Calculated properties

Calculations on Rb2Na(O2)4 (C2/m) with DFT-r2SCAN yield a log moment slope with log volume of 0.02 and a hydrostatic bulk modulus of 21.8 GPa. Calculations on Ru6Si5V (Cmmm) with DFT-r2SCAN yield a log moment slope with log volume of 0.99 and a hydrostatic bulk modulus of 276 GPa.